Simulation summary

DFT-HSE06 run on lanthanum platinum silicide LaPtSi in I4_1md, No. 109, -1.5% biaxial strain in the (001) plane (remark: doubtful) finished: E_strain = 4.852 meV per atom
HSE03 run on titanium germanide Ti5Ge3 in Fmmm, No. 69, point defect V_{Ti}⁰ (11-fold site), 32-atom cell finished: DOS near EF (about ±0.4 eV) = 0.809 states/eV per atom
SCAN+rVV10 run on TaMoN in P4/nmm, La substituting for Ta, 12.5% La finished: DOS near EF (about ±0.4 eV) = 0.257 states/eV per atom
r2SCAN+rVV10 run on C8H6N2O2 in P-1, No. 2 finished: C11 = 17.3 GPa, C12 = 9.6 GPa, C13 = 10.1 GPa, C22 = 43.4 GPa, C23 = 18.9 GPa, C33 = 30.8 GPa
DFT-HSE06 run on La2CoTiO6 in P21/c finished: ion-clamped dielectric constant = 4.88, refr. index = 2.21, optical anisotropy Δn = 0.022, below-gap reflectance = 0.142, electronic polarisability = 16.7 Å³ per formula unit
DFT-r2SCAN run on RbCd(CO3)F in P-6c2, No. 188 (remark: signs depend on the cell's orientation) finished: e22 coefficient = 0.02 C/m²
r2SCAN with spin–orbit coupling run on chalcopyrite BeSiN2 in I-42d, electrons finished: thermoelectric power at 900 K and a carrier density of 1e+18 cm⁻³ = -593 uV/K, thermoelectric power at 900 K and a carrier density of 1e+19 cm⁻³ = -397 uV/K, thermoelectric power at 900 K and a carrier density of 1e+20 cm⁻³ = -213 uV/K, thermoelectric power at 900 K and a carrier density of 1e+21 cm⁻³ = -72 uV/K
optB86b-vdW run on laitakarite (Bi4Se3) in R-3m finished: density ρ = 8.34 g cm⁻³, density of states at the Fermi level = 0.06 per eV per atom